DFT results

rhombohedral Na₄CoGa₃O₈ (R3̄m), (022̄1) facet, NM calculation by r2SCAN+rVV10 => surface energy 1.4 J/m^2